First-principles data

[AM05] CdZnIn4O8 [R3m], +1.6% biaxial strain in the (0001) plane: E_strain = 5.617 meV/atom, avg. in-plane stress (+ = tension) = 3.629 GPa
[CHGNet 0.3.0 (machine-learned potential)] infinite-layer SrCuO2 [P4/mmm], +0.75% uniaxial strain along [001]: E_strain = 0.276 meV/atom, stress along the uniaxial loading direction (positive for tension) = 0.882 GPa
[MEAM (force field)] Pt2Cu3 [R-3m], -2.4% biaxial strain in the (0001) plane: E_strain = 17.10 meV/atom, avg. in-plane stress (+ = tension) = -9.046 GPa
[PET-OMAD-S (machine-learned potential)] HfSnO4 [Pmn21], +2% uniaxial strain along [001]: E_strain = 1.766 meV/atom, stress along the uniaxial loading direction (positive for tension) = 2.506 GPa
[DFT (PBEsol)] CaWO4 [I41/a], +3% uniaxial strain along [001]: E_strain = 3.612 meV/atom, stress along the uniaxial loading direction (positive for tension) = 2.940 GPa
[GFN1-xTB (tight binding)] In4AlP4Sb [R3m], -0.5% uniaxial strain along [0001]: E_strain = 0.165 meV/atom, stress along the uniaxial loading direction (positive for tension) = -0.411 GPa
[PET-MAD-S 1.6 (machine-learned potential)] Ag2CdZrS4 [I-42m], -1.5% biaxial strain in the (100) plane: E_strain = 1.040 meV/atom, avg. in-plane stress (+ = tension) = -0.462 GPa
[MACE-MPA-0 (machine-learned potential)] trirutile ZnTa2O6, +1.5% biaxial strain in the (100) plane, other dimensions held: E_strain = 7.059 meV/atom, avg. in-plane stress (+ = tension) = 6.128 GPa
[GFN1-xTB (tight binding)] Ga2Al2NP3 [P3m1], +3% uniaxial strain along [0001]: E_strain = 6.723 meV/atom, stress along the uniaxial loading direction (positive for tension) = 3.558 GPa
[GFN1-xTB (tight binding)] ZrS3 [P21/m], +2% uniaxial strain along [100], other dimensions held (remark: doubtful: it relaxed to a cell whose proportions differ from the given one's by over 8%): E_strain = 2.297 meV/atom, stress along the uniaxial loading direction (positive for tension) = 1.819 GPa
[r²SCAN+D3(BJ)] orthorhombic Sb2Se3 [Pnma], -1% biaxial strain in the (100) plane: E_strain = 1.301 meV/atom, avg. in-plane stress (+ = tension) = -0.757 GPa
[DFT (PBEsol)] Mg2SeTe [P4/mmm], +1.12% shear strain between [100] and [001]: E_strain = 0.309 meV/atom, shear stress = 0.385 GPa
[PET-OMat-S (machine-learned potential)] La2Pt2SiGe3 [Amm2], +3% uniaxial strain along [001]: E_strain = 4.172 meV/atom, stress along the uniaxial loading direction (positive for tension) = 2.093 GPa
[PET-OMat-S (machine-learned potential)] Cr3PtAu4 [P2/m], +2.4% uniaxial strain along [100] (remark: doubtful: it relaxed to a cell whose proportions differ from the given one's by over 8%): E_strain = 3.476 meV/atom, stress along the uniaxial loading direction (positive for tension) = 2.981 GPa
[PET-OMAD-S (machine-learned potential)] Cs3K2AuSb2 [R-3m], +2.4% biaxial strain in the (0001) plane, other dimensions held: E_strain = 5.427 meV/atom, avg. in-plane stress (+ = tension) = 0.866 GPa
[PET-OMat-S (machine-learned potential)] TaVAl6 [Cmmm], +2% biaxial strain in the (010) plane, other dimensions held: E_strain = 11.65 meV/atom, avg. in-plane stress (+ = tension) = 5.791 GPa
[r²SCAN+D4] K2NiF4-type Ca2SiO4, +1% biaxial strain in the (100) plane: E_strain = 2.221 meV/atom, avg. in-plane stress (+ = tension) = 3.331 GPa
[DFT (PBEsol)] AlScN2 [C2/m], -3% biaxial strain in the (100) plane: E_strain = 32.33 meV/atom, avg. in-plane stress (+ = tension) = -18.47 GPa
[PET-OMat-S (machine-learned potential)] β-Si3N4, -1.6% uniaxial strain along [0001]: E_strain = 4.064 meV/atom, stress along the uniaxial loading direction (positive for tension) = -7.798 GPa
[PET-OMat-S (machine-learned potential)] InGaS2 [Pmn21], -2.4% uniaxial strain along [010], other dimensions held (remark: doubtful: it relaxed to a cell whose proportions differ from the given one's by over 8%): E_strain = 4.684 meV/atom, stress along the uniaxial loading direction (positive for tension) = -2.487 GPa
[SevenNet-l3i5 (machine-learned potential)] Ba4Ta2O9 [P63/m], +2.4% uniaxial strain along [1-100], other dimensions held: E_strain = 4.156 meV/atom, stress along the uniaxial loading direction (positive for tension) = 2.977 GPa
[DFT (PBEsol)] LaAu2CdGa2 [P-3m1], +3% uniaxial strain along [0001], other dimensions held (remark: doubtful): E_strain = 5.366 meV/atom
[EAM (force field)] Ti3Ag [Pm-3n], -3% biaxial strain in the (001) plane, other dimensions held: E_strain = 27.20 meV/atom, avg. in-plane stress (+ = tension) = -8.575 GPa
[optPBE-vdW] Zr3S3SeTe2 [Cm], -3% biaxial strain in the (001) plane: E_strain = 21.19 meV/atom, avg. in-plane stress (+ = tension) = -4.091 GPa
[PET-OMAD-S (machine-learned potential)] HgMg2Zn2SeTe4 [Cm], +2% biaxial strain in the (010) plane: E_strain = 5.427 meV/atom, avg. in-plane stress (+ = tension) = 1.431 GPa
[PET-MAD-S 1.6+D3(BJ) (machine-learned potential)] InSe [C2/m], -1.5% biaxial strain in the (100) plane (remark: doubtful: it relaxed to a cell whose proportions differ from the given one's by over 8%): E_strain = 2.279 meV/atom, avg. in-plane stress (+ = tension) = -0.900 GPa
[WC] Si7Ge9 [P3m1], +1.6% uniaxial strain along [0001]: E_strain = 2.947 meV/atom, stress along the uniaxial loading direction (positive for tension) = 2.754 GPa
[SCAN+rVV10] tellurantimony (Sb2Te3), +0.8% uniaxial strain along [1-100]: E_strain = 0.317 meV/atom, stress along the uniaxial loading direction (positive for tension) = 0.417 GPa
[PBEsol+D3(BJ)] Ga3AlPAs3 [Amm2], +0.75% biaxial strain in the (001) plane: E_strain = 0.880 meV/atom, avg. in-plane stress (+ = tension) = 0.877 GPa
[PET-MAD-S 1.6 (machine-learned potential)] Zn5STe4 [R3m], +2.25% shear strain between [11-20] and [0001]: E_strain = 0.983 meV/atom, shear stress = 0.523 GPa
[PET-OMat-S (machine-learned potential)] Cs2Cu2ZrTe4 [C222], -0.75% biaxial strain in the (001) plane: E_strain = 0.562 meV/atom, avg. in-plane stress (+ = tension) = -0.349 GPa
[SevenNet-0 (machine-learned potential)] Cd2Mg6S5Te3 [P3m1], -0.5% biaxial strain in the (0001) plane: E_strain = 0.336 meV/atom, avg. in-plane stress (+ = tension) = -0.388 GPa